Simulation summary

1. V$_{2}$ReC in P6$_{3}$/mmc, partner: Ru(0001): r²SCAN+rVV10 W$_{ad}$ on Ru(0001) (r²SCAN+rVV10) 6.81 J/m²